| Crystal | Symmetry | Case | Method | Maximum n-type thermoelectric figure of merit at 600 K (κL scaled from 300 K) |
|---|---|---|---|---|
| TaCu₃Po₄ | P4̄3m | temperature: 300 | derived from AMSET without the carriers' screening of phonons (r²SCAN's bands fitted to HSE06's, with spin-orbit coupling), and from the phonons' Boltzmann equation (r²SCAN) | 1.32 |